{"compound": "Pd2PtAg", "space_group": "P4/mmm", "method": "DFT (r2SCAN)", "density of states within about 0.2 eV of the Fermi level [states/eV per atom]": 1.336, "mean Fermi velocity [10⁵ m/s]": 2.666}
{"compound": "TaPt2Ag", "space_group": "P4/mmm", "system": "on the lattice of HfPt2Ag", "method": "DFT (r2SCAN)", "density of states within about 0.2 eV of the Fermi level [states/eV per atom]": 0.629, "mean Fermi velocity [10⁵ m/s]": 4.217, "Drude plasma energy (mean over directions) [eV]": 4.571, "Drude plasma energy (in the basal plane) [eV]": 4.622, "Drude plasma energy (along c) [eV]": 4.466, "resistivity times mean free path, ρλ (mean over directions) [10⁻¹⁶ Ω m²]": 11.78}
{"compound": "tetragonal GaMgCuIr", "space_group": "I-4m2", "method": "DFT (PBEsol)", "density of states within about 0.2 eV of the Fermi level [states/eV per atom]": 0.342, "mean Fermi velocity [10⁵ m/s]": 6.981}
{"compound": "trigonal SnZrHfTe₆", "space_group": "P3m1", "system": "+1.6% biaxial strain in the (11-20) plane", "method": "rev-vdW-DF2", "density of states within about 0.2 eV of the Fermi level [states/eV per atom]": 0.340, "energy relative to the unstrained cell [meV/atom]": 2.454, "mean in-plane stress, positive in tension [GPa]": 0.789}
{"compound": "PdGe", "space_group": "P213", "system": "at 15 GPa", "method": "DFT (LDA)", "density of states within about 0.2 eV of the Fermi level [states/eV per atom]": 0.301}
{"compound": "rhombohedral WHfS₃Se", "space_group": "R3m", "method": "rVV10", "density of states within about 0.2 eV of the Fermi level [states/eV per atom]": 0.276}
{"compound": "tetragonal AuPtRhTi", "space_group": "I-4m2", "method": "DFT (PBEsol)", "density of states within about 0.2 eV of the Fermi level [states/eV per atom]": 0.530, "mean Fermi velocity [10⁵ m/s]": 4.150, "shear modulus (Hill average) [GPa]": 89.10, "Young's modulus (Hill average) [GPa]": 237.0, "elastic constant C11 [GPa]": 286.2, "elastic constant C12 [GPa]": 209.2}
{"compound": "tetragonal MgZr₂ScN", "space_group": "P4/mmm", "system": "+2.4% biaxial strain in the (001) plane, other dimensions held", "method": "hybrid DFT (HSE06)", "density of states within about 0.2 eV of the Fermi level [states/eV per atom]": 0.384, "energy relative to the unstrained cell [meV/atom]": 20.38, "mean in-plane stress, positive in tension [GPa]": 6.996}
{"compound": "orthorhombic RuLaC₂", "space_group": "Cmcm", "method": "DFT (PBEsol)", "density of states within about 0.2 eV of the Fermi level [states/eV per atom]": 0.568}
{"compound": "trigonal Lu₃PBi₂", "space_group": "P-3m1", "system": "-2.25% biaxial strain in the (0001) plane", "method": "hybrid DFT (HSE06)", "density of states within about 0.2 eV of the Fermi level [states/eV per atom]": 0.173}
{"compound": "(0001) hexagonal AmCl₃ surface", "space_group": "P6₃/m", "system": "6.2 Å film", "method": "DFT (PBEsol)", "remark": "doubtful", "density of states within about 0.2 eV of the Fermi level [states/eV per atom]": 2.168, "spin polarisation near the Fermi level [%]": 100}
{"compound": "monoclinic MoNbSe₄", "space_group": "C2/m", "system": "two-dimensional structure, 2 layers", "method": "DFT (r2SCAN)", "density of states within about 0.2 eV of the Fermi level [states/eV per atom]": 0.536}
{"compound": "rhombohedral VSnS₄", "space_group": "R3m", "method": "DFT (LDA)", "remark": "doubtful: it relaxed to a cell whose proportions differ from the given one's by over 8%", "density of states within about 0.2 eV of the Fermi level [states/eV per atom]": 0.679, "largest spin moment on one atom [μB]": 0.000}
{"compound": "V5Se4", "space_group": "I4/m", "method": "DFT (PBEsol)", "density of states within about 0.2 eV of the Fermi level [states/eV per atom]": 0.703}
{"compound": "tetragonal FeIrLaB₂", "space_group": "I-4m2", "system": "on the lattice of ScIrFeB2", "method": "HISS", "density of states within about 0.2 eV of the Fermi level [states/eV per atom]": 0.242}
{"compound": "Ni2Au2In5Bi", "space_group": "P3m1", "method": "DFT (LDA)", "remark": "doubtful", "density of states within about 0.2 eV of the Fermi level [states/eV per atom]": 0.483}
{"compound": "TiCr5Ga2", "space_group": "P-4m2", "method": "DFT (r2SCAN)", "density of states within about 0.2 eV of the Fermi level [states/eV per atom]": 0.682}
{"compound": "monoclinic AsP", "space_group": "C2/m", "system": "two-dimensional structure, 5 layers", "method": "HSE06+D3(BJ)", "density of states within about 0.2 eV of the Fermi level [states/eV per atom]": 0.082}
{"compound": "(10-10) rhombohedral BiMg₅ surface", "space_group": "R32", "system": "9.6 Å film", "method": "TM", "density of states within about 0.2 eV of the Fermi level [states/eV per atom]": 0.507}
{"compound": "orthorhombic ordered Hf₀.₅Ti₀.₅WSi₂", "space_group": "Pmmm", "method": "DFT (LDA)", "density of states within about 0.2 eV of the Fermi level [states/eV per atom]": 0.558}
{"compound": "tetragonal AgTa", "space_group": "P4/nmm", "method": "BLYP", "density of states within about 0.2 eV of the Fermi level [states/eV per atom]": 0.769, "mean Fermi velocity [10⁵ m/s]": 4.342}
{"compound": "Co5Ga3", "space_group": "Cmmm", "method": "DFT (PBEsol)", "density of states within about 0.2 eV of the Fermi level [states/eV per atom]": 1.081, "spin polarisation near the Fermi level [%]": -40.53, "largest spin moment on one atom [μB]": 1.653}
{"compound": "rhombohedral Y₄SeO₂", "space_group": "R-3m", "system": "+0.5% biaxial strain in the (11-20) plane", "method": "v2-sregTM", "density of states within about 0.2 eV of the Fermi level [states/eV per atom]": 0.479}
{"compound": "white tin (Sn)", "system": "+6.75% shear strain between [110] and [001]", "method": "optB86b-vdW", "density of states within about 0.2 eV of the Fermi level [states/eV per atom]": 0.504, "mean Fermi velocity [10⁵ m/s]": 12.15, "energy relative to the unstrained cell [meV/atom]": 7.141, "shear stress [GPa]": 1.282}
{"compound": "(010) orthorhombic BiSc₅ surface", "space_group": "Cmmm", "system": "20.9 Å film", "method": "DFT (PBEsol)", "density of states within about 0.2 eV of the Fermi level [states/eV per atom]": 1.911}
{"compound": "cubic In₇Te", "space_group": "Fm-3m", "system": "-0.8% uniaxial strain along [111]", "method": "hybrid DFT (HSE06)", "remark": "doubtful", "density of states within about 0.2 eV of the Fermi level [states/eV per atom]": 0.393}
{"compound": "Heusler GaCo₂Fe", "method": "r2SCAN+SOC", "density of states within about 0.2 eV of the Fermi level [states/eV per atom]": 0.398, "largest spin moment on one atom [μB]": 2.921, "largest orbital moment on one atom, in size [μB]": 0.041}
{"compound": "Ru₂BaAs₂", "system": "film with its surfaces parallel to the (101) planes, about 8 Å thick (on the ordered crystal's own axes), with Sb for the outermost As", "method": "WC", "density of states within about 0.2 eV of the Fermi level [states/eV per atom]": 1.010}
{"compound": "Rh₃Zr₂Hf", "system": "film with its surfaces parallel to the (001) planes, about 15 Å thick (on the ordered crystal's own axes)", "method": "optB86b-vdW", "density of states within about 0.2 eV of the Fermi level [states/eV per atom]": 0.563}
{"compound": "tetragonal Ag₄Sr", "space_group": "I4/mmm", "system": "+1.6% biaxial strain in the (100) plane", "method": "DFT (r2SCAN)", "density of states within about 0.2 eV of the Fermi level [states/eV per atom]": 0.359, "energy relative to the unstrained cell [meV/atom]": 1.060, "mean in-plane stress, positive in tension [GPa]": 0.357}
{"compound": "tetragonal Cr₂N", "space_group": "I4₁/amd", "method": "DFT (r2SCAN)", "density of states within about 0.2 eV of the Fermi level [states/eV per atom]": 0.970}
{"compound": "Zr2NbAg", "system": "(110) film, about 7 Å thick, with Cd for the outermost Ag", "method": "DFT (PBEsol)", "density of states within about 0.2 eV of the Fermi level [states/eV per atom]": 1.250}